Q: What does r2SCAN+rVV10 give for VFeRhPt (space group Pmmm) (remark: doubtful: it includes the strain energy of another functional's geometry)?
A: The enthalpy of formation is -0.48 eV/atom.

Task: estimate the r²SCAN result for AmRb4O4 (space group C2/m).
Answer: enthalpy of formation -1.84 eV/atom